First-principles data

## Ga2SiTe (Pna2_1), gap: HSE06, wavelength: 2000, thickness: 500
an independent-particle absorption spectrum (r2SCAN, shifted to HSE06's gap) results
theoretical optical absorption edge minus bandgap: 0.57 eV
refractive index at 2000 nm: 3.39
birefringence Δn at 2000 nm: 0.073

## clinopyroxene CaFeSi2O6
r2SCAN+U results
energy offset ΔE to the next same-spin valence band: 0.14 eV

## glassy Ta0.68Al0.25Zr0.07O2.21
r2SCAN+rVV10 results
remark: a learned potential made the glass
harmonic lattice specific heat C_V at 500 K: 0.406 J/g·K
harmonic lattice specific heat C_V at 600 K: 0.422 J/g·K

## strontium calcium silicide (SrCaSi2) (Amm2)
r²SCAN results
second-order elastic constant C44: 33.3 GPa
second-order elastic constant C55: 32.5 GPa
second-order elastic constant C66: 51.4 GPa

## UB4O8 (C2/c), absolute temperature 300 K
r2SCAN+U results
frequency at 50% cumulative lattice thermal conductivity for 100 nm grains: 177 cm^-1
frequency at 90% cumulative lattice thermal conductivity for 100 nm grains: 494 cm^-1

## intermetallic TiNi5Pt6 (Cmmm)
r²SCAN results
plasma frequency: 4.66 eV
rms electron group velocity at E_F: 3.79 ×10⁵ m/s
product of resistivity and mean free path: 10.1 ×10⁻¹⁶ Ω m²
lowest Drude plasma frequency: 4.38 eV
ħω_p (max): 4.85 eV
resistivity scaling figure of merit ρλ for the best axis: 9.62 ×10⁻¹⁶ Ω m²

## yttrium iridium palladium boride (Y2Ir3Pd2B4) (Fmmm)
r²SCAN results
bulk modulus B_0: 201 GPa

## 15R-silicon carbide, +2.25% shear, axes [11-20] and [1-100]
r2SCAN+D4 results
hole conductivity effective mass (directional harmonic mean): 0.661 m₀
lab value: unstrained SiC (alpha, wurtzite, P63mc): hole mass = 1 m_e (300 K)

## strontium niobium oxide (SrNb8O14) (Pbam)
r²SCAN results
second-order elastic constant C44: 117 GPa
second-order elastic constant C55: 128 GPa
second-order elastic constant C66: 126 GPa

## Fm-3m ThP(100) on Fm-3m RbF(100)
r2SCAN+rVV10 results
remark: this method failed a lab check: work of separation
work of separation W_sep: 0.75 J m⁻²

## potassium bismuth mercury oxide (K2BiHgO4) (C2)
r²SCAN results
energy offset ΔE to the next same-spin valence band: 0.35 eV

## HgFeHF6 (P1)
r2SCAN+U results
remark: Some of its fitted couplings may be false, so none of these values can be relied on
mean Fe spin magnetic moment including the spin polarization it induces: 5 μB

## CuMoTeO6 (P-42_1m)
r2SCAN+rVV10 results
ab-plane hole mass: 2.2 m₀

## nickel niobium sulfide (NiNb3S6) (P6_322), point defect V_S⁰, under sulfur-rich conditions
r²SCAN results
formation energy without structural relaxation: 3.58 eV
ΔM_tot: 0.4 μB

## silver(I) sulfate (I-42m)
r²SCAN results
silver electric field gradient (V_zz): 13.1 ×10²¹ V/m²
asymmetry parameter of the electric field gradient at Ag: 0.00
sulfur electric field gradient (V_zz): 0.056 ×10²¹ V/m²
asymmetry parameter of the electric field gradient at S: 0.00
S quadrupolar coupling magnitude: 0.095 MHz
highest zero-field quadrupole resonance frequency of the S nuclei: 0.047 MHz

## intermetallic Sc6Ag5Al (Cmmm)
r²SCAN results
minimum Sc–Ag interatomic distance: 2.88 Å
minimum Sc–Al interatomic distance: 2.96 Å

## intermetallic Zr3Co2Pd2Sn3 (I-4m2), j: 0.3, double counting: fixed, bands: r2scan, kelvin: 600
r2SCAN+DMFT at 600 K with J = 0.3 eV and a fixed double counting results
magnetic-ion character at the poorer band edge in DMFT, set to 0 if gapless or if a wide band determines the gap: 0.00 %

## intermetallic TiV2Sn (Ama2)
r²SCAN results
average Ti Bader charge: 0.91 e
average V Bader charge: 0.26 e
average Sn Bader charge: -1.43 e

## Ra2PbTeO6 (Fm-3m)
r²SCAN results
minimum Te–O interatomic distance: 1.94 Å
minimum Pb–O interatomic distance: 2.43 Å
minimum Ra–O interatomic distance: 3.10 Å

## intermetallic MgZnGa5 (P4/mmm)
r²SCAN results
real dielectric function ε_1(633 nm): -38
imaginary permittivity ε″ at 633 nm: 31

## CH6N6O (P2_1/c)
HSE06 results
theoretical VBM–CBM gap: 5.33 eV

## cesium nickel protactinium selenide (CsNiPaSe3) (P2_1/m)
r2SCAN+rVV10 results
mean atoms-in-molecules (AIM) basin volume for Cs: 36.6 Å³
mean atoms-in-molecules (AIM) basin volume for Ni: 14.1 Å³
mean atoms-in-molecules (AIM) basin volume for Pa: 20.2 Å³
mean atoms-in-molecules (AIM) basin volume for Se: 32.7 Å³

## potassium lithium hafnium sulfide (K2Li2HfS4) (C2/m)
HISS results
theoretical minimum vertical band gap: 2.909 eV
shear modulus (VRH average): 25.40 GPa
VRH Young's modulus: 63.14 GPa
Poisson's ratio (Hill): 0.243
isotropic aggregate V_P: 4.652 km s⁻¹
transverse sound velocity v_t of the polycrystalline aggregate: 2.711 km s⁻¹

## intermetallic Ti5Co4Pt (P4/mmm)
PBEsol results
remark: doubtful
magnetic moment per atom: 0.22 μB/atom

## VSbO5 (Cc)
r2SCANh results
magnetic moment per atom: 0.00 μB/atom

## orthorhombic SrBi2Ta2O9(100)/cubic Si(110), lattice match 3
r2SCAN+rVV10 with HSE06 band edges results
E_v(SrBi2Ta2O9) - E_v(Si): -2.88 eV
E_c(SrBi2Ta2O9) - E_c(Si): -0.260 eV

## glassy Zr0.76Ta0.13Nb0.11O2.12
r2SCAN+rVV10 results
remark: a learned potential made the glass
gravimetric density: 5.679 g/cm³
Young's modulus: 119.385 GPa
average cation coordination number: 6.310
average bond distance: 2.092 Å
ΔE_form: -3.465 eV atom⁻¹

## glassy Se0.37Ge0.26Si0.25Ag0.12
r2SCAN with HSE06's shift results
remark: a learned potential made the glass
refractive index at 1550 nm: 4.011

## Ba2PtSe (P4/mmm)
HSE06 results
theoretical VBM–CBM gap: 1.60 eV

## La6As5F (C2/m)
r2SCAN+rVV10 results
partial DOS of La 5d states at E_F per eV and La atom: 0.49
partial DOS of La 4f states at E_F per eV and La atom: 0.067
partial DOS of As 4s states at E_F per eV and As atom: 0.001
partial DOS of As 4p states at E_F per eV and As atom: 0.064
partial DOS of F 2p states at E_F per eV and F atom: 0.024

## barium peroxide (Immm)
HSE06 results
theoretical minimum vertical band gap: 4.010 eV

## FePt2Au (R-3m), (11-20) surface, 8.3 Å film
PBEsol results
vacuum work function: 5.01 eV